LiRhAl$_{2}$ in #225; DFT (PBEsol); volume of the conventional unit cell 214.1 Å³; number of formula units Z 4
zeta′-Au$_{5}$Sn; r2SCAN meta-GGA; volume of the conventional unit cell (hexagonal axes) 331.2 Å³; number of atoms in the cell 18